Simulation summary

crystal & space group & functional & result \\
\hline
Pr$_2$O$_2$Te & No. 139 & r2SCAN & bulk modulus 76 GPa \\
AgGa(SO4)2 & C2/m & HSE06 & calculated band gap 4.99 eV \\